Simulation summary

Crystal & Symmetry & Case & Functional & Remark & Surface energy σ [J m⁻²] \\
\hline
Ca6NiCu5As6 & Amm2 & (231) surface, no spin & DFT (r2SCAN) & - & 0.84 \\
TiNb15Co16Ge12Si4 & I-43m & (310) surface, no spin & DFT (r2SCAN) & - & 2.77 \\
TaRu2 & Pnma & (103) surface & DFT (r2SCAN) & - & 3.03 \\
WMo2O8 & P-3m1 & (0001) surface, ending in O over Mo & r²SCAN+rVV10 & - & 0.30 \\
CaY2BeO5 & Pna21, No. 33 & (001)-oriented surface & DFT (r2SCAN) & may be polar & 1.64 \\
Co2Ni2PdAs & Cmcm, No. 63 & (010)-oriented surface & DFT (r2SCAN) & - & 0.88 \\
Ag2CdSiO4 & I-4, No. 82 & (101)-oriented surface & DFT (r2SCAN) & - & 0.55 \\
Nb2VS9 & P21/m, No. 11 & (10-1)-oriented surface & r²SCAN+D4 & - & 0.37 \\
HfRuSi & P-62m & (10-10) surface, ending in Hf over Si & DFT (r2SCAN) & - & 2.74 \\
NaVSi2O6 pyroxene & - & (11-1)-oriented surface, terminated by NaO over Si & r²SCAN+U & - & 1.24 \\
Th4TiGe4MoN14 & P-4, No. 81 & (211)-oriented surface & DFT (r2SCAN) & - & 1.53 \\
anti-Th3P4-type Y4Sb3 & - & (110)-oriented surface, terminated by half a plane of Y over Sb & r²SCAN+rVV10 & - & 1.21 \\
Zn2SiSe4 & I-4, No. 82 & (103)-oriented surface & DFT (r2SCAN) & may be polar & 0.54 \\
TlAgZn2O4 & R-3m, No. 166 & (10-17)-oriented surface & DFT (r2SCAN) & - & 0.82 \\
Fe3Al2Si3 & P-1, No. 2 & (10-1)-oriented surface, no spin & DFT (r2SCAN) & - & 2.04 \\
Sr2Pd & Pnma, No. 62 & (001)-oriented surface, 9.6 Å film & PET-MAD-S 1.6 (machine-learned potential) & - & 0.43 \\